C49 ZrSi2; r²SCAN; a-axis thermal pressure coefficient at 300 K 3.7 MPa/K; thermal pressure slope ∂Pth/∂T along b at 300 K 2.8 MPa/K; temperature derivative of thermal pressure in the c direction at 300 K 3.4 MPa/K
ZrSiP2 (space group Pm); HSE06; calculated Eg 0.00 eV
K3CoCl5 (space group Pnma); r2SCAN+U+rVV10; atomic volume 27.1 Å^3/atom
MgZnTe2 (space group R3m), +0.75% biaxial strain in the (0001) plane; PET-OMat-S (machine-learned potential); strain energy Es 0.783 meV/atom; avg. in-plane stress (+ = tension) 0.512 GPa
Tl2CuHgCl6 (space group C2/m); r2SCAN+rVV10; hull distance 14 meV/atom; atomisation energy per atom 2.73 eV atom⁻¹; crystallographic density Dx 5.60 g/cm^3; formation enthalpy with spin-orbit coupling -0.950 eV atom⁻¹
crystalline WZrN2/amorphous ZrO2 interface; r2SCAN with HSE06 band edges (remark: a learned potential made the glass; doubtful); Schottky barrier to the valence band 3.771 eV
LuPd (100) (Pm-3m) covered by TiC (100) (Fm-3m); r2SCAN+rVV10; work per unit area to separate the interface into two free surfaces 2.71 J/m^2; shortest interfacial contact distance 2.41 Å; contact potential Vc 0.93 eV
NiPdSe4 (space group P2/m); r2SCAN+rVV10; interband ε2 at 3 eV 9.1; interband ε2 at 5 eV 3.2